Simulation summary

compound & space group & case & functional & remark & result \\
\hline
CaY$_3$Se$_4$ & I4/mmm & - & r2SCAN & - & Y 4d orbital occupancy per atom 2.2; Se 4p orbital occupancy per atom 4.8; occupied Se 4p band center relative to the Fermi level -5.11 eV \\
Sr2Ag2Pd2ZnGe3 & P-4m2 & 1 + 1 superlattice & r2SCAN & - & volume per atom 21 Å3/atom \\
Cu$_5$P & Cmmm & - & r2SCAN & - & imaginary part of the interband dielectric function at 0.5 eV 51; imaginary part of the interband dielectric function at 0.75 eV 33; imaginary part of the interband dielectric function at 1 eV 23; imaginary part of the interband dielectric function at 1.25 eV 16; imaginary part of the interband dielectric function at 1.5 eV 12; imaginary part of the interband dielectric function at 2 eV 12 \\
LaCuIrGe$_2$ & I$\bar{4}$m2 & (100)-oriented surface, thickness t = 4.2 Å & r2SCAN & - & E$_{surf}$ 1.1 J/m² \\
NaBa$_2$O$_6$I & Fm$\bar{3}$m & - & HSE06+BSE & - & E$_B$ of the lowest-lying direct exciton 1.111 eV; BSE refractive index at 589 nm 1.916 \\
WB2 on AlN(0001) & - & - & r2SCAN with HSE06 band edges & this method failed its lab check & barrier height Φ$_{Bn}$ 2.81 eV; barrier height Φ$_{Bp}$ 2.79 eV \\
MgMn$_2$GaO$_6$ & P1 & - & r2SCAN+U & - & root-mean-square displacement of Mg along one axis at 298 K 0.071 Å; root-mean-square displacement of Mn along one axis at 298 K 0.057 Å; root-mean-square displacement of Ga along one axis at 298 K 0.062 Å; root-mean-square displacement of O along one axis at 298 K 0.070 Å \\
Ca$_2$Fe$_2$TaN$_5$ & Cmc2$_1$ & - & r2SCAN & - & site magnetic moment (max.) 3.19 μB; net magnetization 0.00 T; E(lowest non-FM order) − E(FM) -591 meV per magnetic atom \\